Task: estimate the r2SCAN and PBEsol+U result for CrO$_{5}$Se [P$\bar{1}$].
Answer: electronic permittivity 13.8, ionic permittivity 6.95, refractive index 3.71, birefringence 3.593, reflectance below the gap 0.331 and electronic polarisability 16.4 Å³ per formula unit

Q: What does DFT (r2SCAN) give for La4Rh7Ga6 [Im-3m]?
A: The permittivity at 633 nm (ε1) is 1.7 and the permittivity at 633 nm (ε2) is 15.